Calculated properties

Task: estimate the DFT-LDA result for 4H-ZnS.
Answer: cell volume V (8 atoms) 152.3 Å³